Simulation summary

formula, symmetry, method, result
LaFeS3, No. 221, PET-OMat-S (machine-learned potential), volume of the conventional unit cell 95.11 Å³; number of atoms in the cell 5
Li2ZnGeO4, Pc, r²SCAN+rVV10, volume of the unit cell (16 atoms) 170.6 Å³
BaNbSbO6, No. 8, PBEsol, cell volume 284.0 Å³; number of atoms in the cell 18; volume per atom 15.78 Å³
CuHg2AlSe4, I-42m, PBEsol, unit-cell volume (16 atoms) 398.6 Å³
La2TiO5, No. 62, HSEsol, unit cell volume 481.0 Å³; number of formula units Z 4
TaRuCoPt, P2/m, PBEsol, cell volume (Z = 1) 54.96 Å³
LaZnIn2Al, No. 107, r2SCAN, volume of the conventional unit cell 232.8 Å³; number of formula units Z 2; volume per atom 23.28 Å³
Be3Se2S, No. 44, r²SCAN+rVV10, unit-cell volume 193.3 Å³; number of formula units Z 2; volume per atom 16.11 Å³
Hg3SiF6, No. 10, rev-vdW-DF2, unit cell volume (Z = 1) 177.3 Å³; volume per atom 17.73 Å³
In(OH)3, P1, r²SCAN+rVV10, unit cell volume (Z = 2) 135.1 Å³
KYTe4, P4/nbm, r2SCAN, unit cell volume 413.5 Å³; number of formula units Z 2
Ba4IrSI2, No. 10, r²SCAN+rVV10, volume of the conventional unit cell (8 atoms) 300.9 Å³
NbCoGe, No. 62, PBEsol, unit cell volume 164.7 Å³; number of formula units Z 4
La2NiCl4, No. 11, r²SCAN+rVV10, cell volume (14 atoms) 346.9 Å³
Y2Zr4O11, No. 12, r2SCAN, unit cell volume (68 atoms) 832.3 Å³
K2MnF4, No. 139, LDA, unit cell volume (14 atoms) 211.1 Å³
LaSnSiSb, No. 47, PET-OMat-S (machine-learned potential), unit cell volume 101.9 Å³; number of formula units Z 1
WZ AlAs, -, SevenNet-l3i5+D3(BJ) (machine-learned potential), volume of the conventional unit cell 91.06 Å³; number of atoms in the cell 4; volume per atom 22.76 Å³
Ti3V2W(PO4)6, No. 146, r²SCAN+U, "unit cell volume (hexagonal axes, 108 atoms) 1346 Å³"
thenardite (Na2SO4), Fddd, r²SCAN+D3, unit cell volume (56 atoms) 683.8 Å³; volume per atom 12.21 Å³
Bi, No. 229, PBE, unit cell volume (2 atoms) 63.43 Å³
alpha-quartz SiO2, -, rigid-ion Morse (force field), unit cell volume 114.1 Å³; number of formula units Z 3
ZnNiPCl, No. 119, PBE, unit cell volume 273.0 Å³; number of formula units Z 4; volume per atom 17.06 Å³
KTlCd2Cl6, No. 15, r²SCAN+rVV10, unit cell volume (40 atoms) 1106 Å³; volume per atom 27.65 Å³
Lu3NbO7, No. 63, PBEsol, volume of the conventional unit cell 541.6 Å³; number of formula units Z 4
HfTi3MoS10, No. 156, rev-vdW-DF2, volume of the conventional unit cell 285.5 Å³; number of formula units Z 1; volume per atom 19.03 Å³
K2GaScO4, No. 10, PBEsol, unit cell volume (Z = 1) 102.1 Å³; volume per atom 12.77 Å³
vacancy-ordered double perovskite Cs2SnBr6, Fm-3m, BLYP, unit cell volume (36 atoms) 1586 Å³
Zn2Cd2Se3Te, P3m1, SevenNet-0 (machine-learned potential), unit cell volume (8 atoms) 225.9 Å³
MgZr2TiBi2, No. 71, PBE, conventional cell volume 276.7 Å³; number of formula units Z 2
BeGeW2Te6, No. 2, r²SCAN+rVV10, unit cell volume (Z = 6) 1630 Å³
MgPtPdAu, No. 47, HSE06, conventional cell volume 63.28 Å³; number of atoms in the cell 4